At the PBEsol+DMFT level, Ta2MoWN4 [Amm2] shows a linear specific heat coefficient γ of 7.328 mJ/(mol K²).
At the PBEsol+DMFT level, Ru4Al7In5 [Cm] shows a linear specific heat coefficient γ of 3.66 mJ/(mol K²).
At the PBEsol+DMFT level, Fe2PtAlC [P4/mmm] shows a linear specific heat coefficient γ of 35.565 mJ/(mol K²).
According to PBEsol+DMFT, V5Mo [P2/m] has a linear specific heat coefficient γ of 25.644 mJ/(mol K²).